Calculated properties

NiRhPd (Cm); r²SCAN; plasma frequency: 5.19 eV; rms Fermi velocity: 3.64 ×10⁵ m/s; resistivity times mean free path: 7.80 ×10⁻¹⁶ Ω m²; lowest plasma frequency: 4.31 eV; highest plasma frequency: 6.27 eV; resistivity times mean free path along best axis: 5.33 ×10⁻¹⁶ Ω m²
In₂YEu (P4/mmm, No. 123); r²SCAN; plasma frequency: 3.50 eV; rms Fermi velocity: 4.28 ×10⁵ m/s; resistivity times mean free path: 19.7 ×10⁻¹⁶ Ω m²; lowest plasma frequency: 2.99 eV; highest plasma frequency: 3.73 eV; resistivity times mean free path along best axis: 17.9 ×10⁻¹⁶ Ω m²
Y2Cu2Bi (P4/mbm); r²SCAN; plasma frequency: 3.02 eV; rms Fermi velocity: 4.24 ×10⁵ m/s; resistivity times mean free path: 26.7 ×10⁻¹⁶ Ω m²; lowest plasma frequency: 2.60 eV; highest plasma frequency: 3.73 eV; resistivity times mean free path along best axis: 15.5 ×10⁻¹⁶ Ω m²
Y5RuAu4 (P4/mmm); r²SCAN; plasma frequency: 4.67 eV; rms Fermi velocity: 5.69 ×10⁵ m/s; resistivity times mean free path: 13.9 ×10⁻¹⁶ Ω m²; lowest plasma frequency: 4.47 eV; highest plasma frequency: 4.76 eV; resistivity times mean free path along best axis: 12.7 ×10⁻¹⁶ Ω m²